DFT results

formula & symmetry & method & remark & result \\
\hline
AgNi$_{2}$S$_{4}$ & P2/m & PET-OMAD-S (machine-learned potential) & - & unit-cell volume 230.7 Å³; number of atoms in the cell 14 \\
BaGeO3 & P212121 & r²SCAN & - & volume of the unit cell 341.4 Å³; number of formula units Z 4 \\
Ni$_{5}$Pt$_{7}$ & Pmm2 & PET-OMat-S (machine-learned potential) & - & unit cell volume (Z = 1) 165.4 Å³ \\
Cs$_{4}$NNaPbS$_{3}$ & P1 & r²SCAN & - & volume of the unit cell (30 atoms) 1075 Å³; volume per atom 35.84 Å³ \\
dimanganese arsenide (Mn$_{2}$As) & P4/nmm & LDA & - & cell volume V (Z = 2) 73.02 Å³; volume per atom 12.17 Å³ \\
tantalum oxyphosphate (TaO(PO$_{4}$)) & Cc & B3LYP & - & unit cell volume (28 atoms) 372.4 Å³ \\
Zr3SeCl7 & P3m1 & r²SCAN+rVV10 & - & conventional cell volume (11 atoms) 280.2 Å³ \\
dittmarite-type KMnPO$_{4}$·H$_{2}$O & - & r²SCAN+U & - & cell volume 230.4 Å³; number of formula units Z 2 \\
RuSn & Pm-3m & r²SCAN & - & unit-cell volume 33.01 Å³; number of formula units Z 1 \\
Os$_{4}$PrSi$_{2}$ & P4$_{2}$/mnm & PBE & - & unit cell volume (Z = 2) 227.6 Å³; volume per atom 16.26 Å³ \\
Mg4CuAg2 & R-3m & SevenNet-0 (machine-learned potential) & - & unit cell volume (hexagonal axes, Z = 3) 408.4 Å³ \\
FeIr$_{3}$ & Pm$\bar{3}$m & PBEsol & not the ground state & unit-cell volume 53.78 Å³; number of formula units Z 1 \\